Ba4CaLa3Te8 (R-3m, No. 166) was studied in r2SCAN+rVV10, where its imaginary part of the interband dielectric function at 0.5 eV equals 4.2, its imaginary part of the interband dielectric function at 0.75 eV equals 1.4, its imaginary part of the interband dielectric function at 1 eV equals 0.67, its imaginary part of the interband dielectric function at 1.25 eV equals 1.1, its imaginary part of the interband dielectric function at 1.5 eV equals 1.6 and its imaginary part of the interband dielectric function at 2 eV equals 0.78.

Within r²SCAN, Zr2B (Cmcm, No. 63) is found to have an imaginary part of the interband dielectric function at 3 eV of 13 and an imaginary part of the interband dielectric function at 5 eV of 9.4.

Within r2SCAN+rVV10, BaRh4Bi12 (Im-3) is found to have an imaginary part of the interband dielectric function at 0.5 eV of 36, an imaginary part of the interband dielectric function at 0.75 eV of 18, an imaginary part of the interband dielectric function at 1 eV of 37, an imaginary part of the interband dielectric function at 1.25 eV of 40, an imaginary part of the interband dielectric function at 1.5 eV of 41 and an imaginary part of the interband dielectric function at 2 eV of 32.

Mg4PdCu2 (R-3m, No. 166) was studied in r²SCAN, where its imaginary part of the interband dielectric function at 0.5 eV equals 57, its imaginary part of the interband dielectric function at 0.75 eV equals 46, its imaginary part of the interband dielectric function at 1 eV equals 45, its imaginary part of the interband dielectric function at 1.25 eV equals 28, its imaginary part of the interband dielectric function at 1.5 eV equals 23 and its imaginary part of the interband dielectric function at 2 eV equals 10.

ZrTi2Pd8 (C2/m, No. 12) was studied in r²SCAN, where its imaginary part of the interband dielectric function at 0.5 eV equals 64, its imaginary part of the interband dielectric function at 0.75 eV equals 45, its imaginary part of the interband dielectric function at 1 eV equals 34, its imaginary part of the interband dielectric function at 1.25 eV equals 27, its imaginary part of the interband dielectric function at 1.5 eV equals 23 and its imaginary part of the interband dielectric function at 2 eV equals 26.

Within r²SCAN, Ca5Ge2P (Pbam) is found to have an imaginary part of the interband dielectric function at 0.5 eV of 1.6, an imaginary part of the interband dielectric function at 0.75 eV of 1.0, an imaginary part of the interband dielectric function at 1 eV of 1.2, an imaginary part of the interband dielectric function at 1.25 eV of 2.0, an imaginary part of the interband dielectric function at 1.5 eV of 4.5 and an imaginary part of the interband dielectric function at 2 eV of 14.

Within r²SCAN, LaScSn6 (P4/mmm) is found to have an imaginary part of the interband dielectric function at 0.5 eV of 107, an imaginary part of the interband dielectric function at 0.75 eV of 61, an imaginary part of the interband dielectric function at 1 eV of 45, an imaginary part of the interband dielectric function at 1.25 eV of 40, an imaginary part of the interband dielectric function at 1.5 eV of 34 and an imaginary part of the interband dielectric function at 2 eV of 24.

Within r²SCAN, Pd5Bi2Sb2 (C2/m, No. 12) is found to have an imaginary part of the interband dielectric function at 0.5 eV of 90, an imaginary part of the interband dielectric function at 0.75 eV of 62, an imaginary part of the interband dielectric function at 1 eV of 44, an imaginary part of the interband dielectric function at 1.25 eV of 31, an imaginary part of the interband dielectric function at 1.5 eV of 25 and an imaginary part of the interband dielectric function at 2 eV of 21.